Calculated properties

We ran PBEsol on CaSnTa2O7 (space group Imma) and found that its average distance between Sn and its 2 nearest neighbours is 2.309 Å.